With r2SCAN+U+rVV10, we obtain for Cs2AgMnCl5 (No. 36) a volume of the unit cell of 1079 Å³ and a number of atoms in the cell of 36.
With PET-OMat-S (machine-learned potential), we obtain for SnGe3Se4 (Cm) a unit-cell volume of 401.2 Å³ and a number of atoms in the cell of 16.
Calculations on InBi (No. 129) with GGA-PBE yield a cell volume of 125.2 Å³ and a number of formula units Z of 2.
Calculations on pyrite-type SiAs2 (No. 205) with PBE+D3 yield a unit cell volume of 217.3 Å³ and a number of formula units Z of 4.
With PET-OMAD-S (machine-learned potential), we obtain for SrAl (No. 139) a conventional cell volume (Z = 8) of 467.0 Å³.
With r2SCAN+U, we obtain for Be2MnF6 (No. 15) a unit cell volume of 427.0 Å³ and a number of atoms in the cell of 36.
Calculations on TaSnSi2CGe3 (No. 8) with HISS yield a unit cell volume (Z = 2) of 328.3 Å³.
Calculations on MnPtSe4 (No. 12) with rev-vdW-DF2 yield a conventional cell volume (12 atoms) of 245.4 Å³ and a volume per atom of 20.45 Å³.
With GGA-PBEsol, we obtain for SrLaAgZn (No. 6) a cell volume V (Z = 1) of 112.5 Å³ and a volume per atom of 28.14 Å³.
With r²SCAN, we obtain for Ba3OS2 (No. 164) a volume of the unit cell (6 atoms) of 172.0 Å³ and a volume per atom of 28.67 Å³.
Calculations on La2MnO4 (No. 139) with GGA-PBEsol yield a unit cell volume of 185.0 Å³, a number of atoms in the cell of 14 and a volume per atom of 13.21 Å³.
Calculations on LaIr3B2 (No. 191) with HSE yield a unit cell volume (6 atoms) of 81.84 Å³ and a volume per atom of 13.64 Å³.